[DFT (r2SCAN)] CuZnRhF6 (P42nm): avg. on-site spring constant k of Cu = 103 N/m, avg. on-site spring constant k of Zn = 144 N/m, avg. on-site spring constant k of Rh = 481 N/m, avg. on-site spring constant k of F = 108 N/m